DFT results

Within r²SCAN+rVV10, BiXeF7 [P2_1/c, #14] is found to have a Xe–F nearest-neighbor distance of 1.93 angstrom and a Bi–F nearest-neighbor distance of 1.98 angstrom.
The Al self-interstitial in ordered In0.25Al0.75Sb [P-43m, #215] (under the most favorable growth conditions for the defect) was studied in r²SCAN+rVV10 with HSE06 band edges (remark: further charges may be stable), where its formation energy in the +3 charge state with the Fermi level at the valence band maximum equals 1.43 eV, its formation energy in the +2 charge state with the Fermi level at the valence band maximum equals 1.51 eV, its formation energy in the +1 charge state with the Fermi level at the valence band maximum equals 1.86 eV and its formation energy in the 0 charge state with the Fermi level at the valence band maximum equals 3.34 eV.
Ti2RuMoN4 [P-6m2, #187] was studied in r²SCAN, where its cell volume per atom equals 10 A^3/atom.
Within evGW0@r²SCAN, ordered Mg0.25Zn0.75Se0.5Te0.5 [P3m1, #156] is found to have a computed smallest direct gap of 1.851 eV.
a HfVN2(10-10) slab [P6_3/mmc, #194] was studied in r²SCAN, where its surface energy γ equals 1.5 J/m2.
Within HSE, GaCrCl2F [P4/mmm, #123] is found to have a largest magnitude of the magnetisation integrated over one Cr-centred atomic sphere of 3.05 Bohr magnetons.
ordered LiTa0.5Nb0.5O3 [R3, #146] was studied in r²SCAN, where its 11 component of the elastic stiffness tensor in Voigt notation equals 223 GPa, its 12 component of the elastic stiffness tensor in Voigt notation equals 59.5 GPa, its 13 component of the elastic stiffness tensor in Voigt notation equals 76.3 GPa, its 33 component of the elastic stiffness tensor in Voigt notation equals 262 GPa, its 44 component of the elastic stiffness tensor in Voigt notation equals 75.2 GPa and its 14 component of the elastic stiffness tensor in Voigt notation equals 3.6 GPa.
CH2ClHgN5 [P21/c] was studied in r²SCAN+rVV10, where its hole effective mass along [010] equals 3.9 m_0, its hole band mass in a direction inclined at 4° to [001] equals 6.0 m_0 and its effective mass of holes at 4° to the bc-plane normal equals 43 m_0.
Within r²SCAN shifted to the HSE06 gap+SOC, potassium uranate (K2UO4) [Pbam, #55] is found to have a refractive index in the long-wavelength limit of 1.81, an ion-clamped dielectric constant of 3.29, a refractive index n (λ = 589 nm) of 1.85, a double refraction at long wavelengths of 0.173, a double refraction for 589 nm light of 0.200 and an Abbe number Vd of 30.
Within HSE, calcium magnesium oxide (CaMgO2) [Pmmn, #59] is found to have a computed minimum direct band gap of 6.03 eV.
Within r²SCAN, Ba6InSn2 [Immm, #71] is found to have a number of interstitial electrons per formula unit of 0.46.
Y2Rh2Si3 [Cmcm, #63] was studied in r²SCAN, where its imaginary part of the dielectric constant due to interband transitions at 3 eV equals 13 and its imaginary part of the dielectric constant due to interband transitions at 5 eV equals 9.8.
Within r²SCAN, Ti4GaSiC2 [P-6m2] is found to have a computed band gap of 0.0 eV.
Within r²SCAN, CoNi [Pmmn, #59] is found to have an electric field gradient Vzz at Co of 2.39 ×10²¹ V/m², an EFG asymmetry parameter η at the Co site of 0.08, a magnitude of the Co quadrupole coupling constant of 24.3 MHz, a highest NQR transition frequency for Co of 5.20 MHz, an electric field gradient Vzz at Ni of -0.48 ×10²¹ V/m² and an EFG asymmetry parameter η at the Ni site of 0.27.
CaY3Te4 [Cmmm, #65] was studied in r²SCAN+rVV10, where its Bader volume averaged over Ca sites equals 14.2 Å^3, its Bader volume averaged over Y sites equals 17.4 Å^3 and its Bader volume averaged over Te sites equals 42.2 Å^3.
Ni2P3O10 [P2_1/m, #11] was studied in HSE, where its largest magnitude of the magnetisation integrated over one Ni-centred atomic sphere equals 1.80 Bohr magnetons and its largest magnitude of the magnetisation integrated over one O-centred atomic sphere equals 0.31 Bohr magnetons.
Within r²SCAN, Nb6CoRu5 [C2/m, #12] is found to have an electric field gradient Vzz at Co of 1.81 ×10²¹ V/m², an EFG asymmetry parameter η at the Co site of 0.94, a magnitude of the Co quadrupole coupling constant of 18.4 MHz and a highest NQR transition frequency for Co of 3.56 MHz.
Within DD-r²SCANH, Nb at the Si position in orthorhombic barium orthosilicate (1/4 substitution) is found to have a computed max. energy gap near EF of 3.392 eV, a computed gap between the highest occupied and lowest unoccupied levels of 3.063 eV, a cell spin magnetic moment of 1 Bohr magnetons and a largest local spin magnetic moment μ_spin of 0.486 Bohr magnetons.
Sr2Pt4Ge3Sb [P-4m2, #115] was studied in r²SCAN, where its imaginary part of the dielectric constant due to interband transitions at 3 eV equals 6.6 and its imaginary part of the dielectric constant due to interband transitions at 5 eV equals 7.0.
hexagonal barium titanium oxide [P6_3/mmc, #194] was studied in r²SCAN, where its energy above the ground-state hull equals 8 meV per atom, its cohesive energy of the solid equals 6.45 eV/atom and its D_calc equals 5.86 g/cm3. In experiments on it, the density is 5.806 g/cm³ (hexagonal).
SnBiO4 [I-4m2, #119] was studied in r²SCAN, where its length of lattice vector a equals 4.133 angstrom, its c-axis lattice parameter equals 10.87 angstrom, its D_calc equals 7.007 g/cm3 and its mean nearest-neighbour (NN) spacing equals 2.105 angstrom.
NiAs-type PtSn [P6_3/mmc, #194] ((0001) plane strained biaxially by +0.75%) was studied in PET-OMat-S (machine-learned potential), where its min. optical phonon freq. at Γ (imag. as negative) equals 72.58 cm⁻¹.
Within r²SCAN+rVV10, cesium uranyl bromide (Cs2UO2Br4) [P2_1/c, #14] (T = 300 K) is found to have a frequency at which the normalised accumulated lattice thermal conductivity reaches 50% of 19 cm⁻¹.
Within HSE06+SOC, the AlAs/Zn0.25Mg0.75S0.6875Se0.3125 heterojunction, coherently strained to (110)-oriented GaAs is found to have a barrier height for holes going from AlAs to Zn0.25Mg0.75S0.6875Se0.3125 of 1.594 eV, a computed bandgap of AlAs of 1.969 eV and a computed bandgap of Zn0.25Mg0.75S0.6875Se0.3125 of 3.641 eV.
Within r²SCAN, La2RhPd [C2/m, #12] is found to have a real part of the dielectric function at 633 nm of 4.3 and an Im(ε) at 633 nm of 22.
Within r²SCAN, NbCoRuZn [F-43m, #216] (remark: The state that began with all its spins parallel has moments of quite other sizes, and lies 22 meV per spin above this order in r2SCAN, which is far less than in the model. So its spins don't follow the model, and none of these values can be relied on) is found to have a Curie–Weiss temperature of -338 K, a bandwidth of the spin-wave dispersion of 139 meV and a maximum spin wave speed c_max of 67 km/s.
P on S's site in Cu4TiS4 [P-43m] was studied in the study of a defect (r²SCAN, against HSE06's band edges), where its ΔEf of the defect at midgap under optimal growth conditions for its formation equals 0.91 eV.
Within r²SCAN+rVV10, a small electron polaron in TaI2Cl2 [Immm, #71] is found to have a stabilisation energy of the self-trapped state of 0.07 eV, an Ec − Et of 0.33 eV and a distortion energy E_dist of 0.26 eV.
Within r²SCAN+SOC, electrons in the conduction band of zinc orthoarsenate (Zn3(AsO4)2) [P2_1/c, #14] is found to have a maximum PF/τ at 300 K of 2.5 ×10¹⁰ W/(m K² s), a maximum PF/τ at 600 K of 6.9 ×10¹⁰ W/(m K² s) and a maximum PF/τ at 900 K of 12 ×10¹⁰ W/(m K² s).
Within HSE, the (001) surface of KBH4 [P42/nmc] (ending in 2 H over KB, from the bulk band edges) is found to have a surface electron affinity (EA) of 0.2 eV.
HfO2(11-1) (P2_1/c) covered by Co2B(110) (I4/mcm) was studied in r²SCAN+rVV10 (remark: this method failed a lab check: work of separation), where its work of separation equals 1.82 J/m2.
Sm3Cu3Sb4 [I-43d, #220] was studied in r²SCAN, where its mean net atomic charge of Sm from Bader analysis equals 1.57 e, its mean net atomic charge of Cu from Bader analysis equals -0.42 e and its mean net atomic charge of Sb from Bader analysis equals -0.86 e.